Computed values

- orthorhombic cesium lithium hafnium antimonide Cs₂LiHfSb₂ in No. 72: r²SCAN+rVV10 formation enthalpy -0.64 eV atom⁻¹
- orthorhombic ordered KNi₂Te₁.₅Se₀.₅ in No. 38: SevenNet-0 (machine-learned potential) formation enthalpy -0.50 eV atom⁻¹
- hexagonal ytterbium nickel phosphide Yb₂Ni₁₂P₇ in No. 174: HSE06 formation enthalpy -0.72 eV atom⁻¹
- KLi2VSi4O12 in C2: r2SCAN formation enthalpy -2.83 eV atom⁻¹
- orthorhombic cesium calcium bismuth oxide CsCa₂BiO₅ in No. 71: HSE06 formation enthalpy -1.90 eV atom⁻¹
- Ti2C in P-3m1: r²SCAN+SOC (remark: doubtful: it includes the strain energy of another functional's geometry) formation enthalpy -0.75 eV atom⁻¹
- hexagonal Hf₃CS₂ in No. 194: r2SCAN formation enthalpy -1.55 eV atom⁻¹
- monoclinic Sm₂NBr₂Cl in No. 12: r²SCAN+rVV10 formation enthalpy -2.25 eV atom⁻¹